First-principles data

1. orthorhombic ZnY2BaO5 [No. 62]: r²SCAN largest ωLO among the polar modes 603 cm-1
2. TaMoO4 [I41md]: r²SCAN V/N 11.9 Å³ per atom
3. orthorhombic Ag2CsI2Cl [No. 63]: r²SCAN+rVV10 V/N 36.0 Å³ per atom
4. cubic Zn7CdSe8 [No. 216]: r²SCAN slope of the VB edge energy vs. temperature at T = 300 K in a fixed cell 0.16 meV/K, zero-point renormalization of the valence band maximum at fixed lattice parameters 37 meV, phonon-induced shift of the valence band top at T = 300 K in a fixed cell 71 meV
5. tetragonal Al2PtNiLa [No. 129]: r²SCAN mean Bader charge on lanthanum atoms 1.57 e, mean Bader charge on nickel atoms -1.59 e, mean Bader charge on platinum atoms -3.18 e, mean Bader charge on aluminum atoms 1.60 e
6. monoclinic C19H11NO2 [No. 7]: r²SCAN+rVV10 V/N 9.7 Å³ per atom
7. LaCoAs2 [P4/nmm], (100) surface: r²SCAN γ_surf 1.02 J/m^2
8. MgBi2O6 [P42/mnm], +1% biaxial strain in the (001) plane: GGA-PBEsol V/N 13.0 Å³ per atom
9. monoclinic MgCa3Ge8O20 [No. 6]: r²SCAN calculated energy gap 3.52 eV
10. monoclinic Sr3B2S6 [No. 15]: r²SCAN+rVV10 shear modulus 24 GPa, elastic modulus (E) 60 GPa
11. Li2In(HPO4)(PO4) [P21], (111) surface: r²SCAN (remark: may be polar) γ_surf 0.99 J/m^2
12. monoclinic Mn2CaAsO4 [No. 5]: r²SCAN+U nearest-neighbour bond length d(As–O) 1.81 Å, nearest-neighbour bond length d(Mn–O) 2.03 Å, nearest-neighbour bond length d(Ca–O) 2.29 Å
13. trigonal SnFe5 [No. 164]: WC net magnetization 1.94 μ_B/atom
14. LiYF4(112)/Pt(111) interface: r²SCAN+rVV10 film–substrate separation 2.27 Å
15. V2RhPd2 [I4/mmm]: r²SCAN 3d-projected local density of states at the Fermi level per eV per vanadium atom 0.85, 4d-projected local density of states at the Fermi level per eV per rhodium atom 0.19, 4d-projected local density of states at the Fermi level per eV per palladium atom 0.24
16. cubic SnGaCu [No. 216]: r²SCAN V/N 18.9 Å³ per atom
17. monoclinic AlGaY [No. 12]: r²SCAN mean Bader charge on yttrium atoms 1.50 e, mean Bader charge on gallium atoms -1.71 e, mean Bader charge on aluminum atoms 0.22 e
18. monoclinic MnAgAs2O7 [No. 5]: r²SCAN+U net magnetization 0.00 μ_B/atom
19. cubic Ag16Ca6N [No. 229], (1 1 0) surface plane, outermost layer a half layer of Ca, subsurface Ca2Ag4N: r²SCAN work function 2.71 eV
20. cubic AlMo2Sc [No. 216]: r²SCAN 3d-projected local density of states at the Fermi level per eV per scandium atom 0.028, 4d-projected local density of states at the Fermi level per eV per molybdenum atom 0.059, 3p-projected local density of states at the Fermi level per eV per aluminum atom 0.016
21. orthorhombic LiZn(CO3)(OH) [No. 31], excess electron self-trapped as a small polaron: r²SCAN E_trap 0.53 eV, level position below the CBM 3.08 eV, distortion energy E_dist 2.55 eV
22. rhombohedral Co2PbSbO6 [No. 146]: r²SCAN+U ΔE to next VB (same spin) 0.00 eV
23. monoclinic C5H4CuN2O4 [No. 14]: r²SCAN+rVV10 shear modulus 11.2 GPa, elastic modulus (E) 29.7 GPa, Poisson ratio 0.33, D_calc 2.30 g/cm3, hydrostatic bulk modulus 26.7 GPa, elastic anisotropy (universal index) 1.5
24. hexagonal CoHf2As2 [No. 194]: r²SCAN Vzz(Hf) -4.85 ×10²¹ V/m², EFG asymmetry parameter η at the Hf site 0.00, magnitude of e²qQ/h at the Hf site 395 MHz, maximum hafnium nuclear quadrupole resonance (NQR) frequency 84.7 MHz, Vzz(Co) 6.37 ×10²¹ V/m², EFG asymmetry parameter η at the Co site 0.00